DFT results

Crystal	Symmetry	Functional	Result
Ti2PbBaO6	P4mm	DFT (r2SCAN)	unit cell volume 129.9 Å³; number of atoms in the cell 10
WMoIrAl	F-43m	DFT (PBEsol)	volume of the conventional unit cell (16 atoms) 234.7 Å³